[r2SCAN+rVV10] La₂BiCuSe₅ (lanthanum bismuth copper selenide) (Cmc2₁): E_hull = 13 meV/atom, cohesive energy of the solid = 4.63 eV/atom, mass density = 6.93 g/cm³, ΔHf (incl. SOC) = -1.421 eV/atom
[DFT (r2SCAN)] PuRb₂As₂O₆ (C2/m): E_hull = 54 meV/atom, cohesive energy of the solid = 4.62 eV/atom, mass density = 4.82 g/cm³, ΔHf (incl. SOC) = -2.127 eV/atom
[DFT (r2SCAN)] CaYAuS₃ (calcium yttrium gold sulfide) (Cmcm): E_hull = 138 meV/atom, cohesive energy of the solid = 4.80 eV/atom, mass density = 5.36 g/cm³, ΔHf (incl. SOC) = -1.715 eV/atom
[DFT (r2SCAN)] ordered Sc₀.₁₂₅Al₀.₈₇₅N (Cm): E_hull = 84 meV/atom, cohesive energy of the solid = 5.83 eV/atom, mass density = 3.30 g/cm³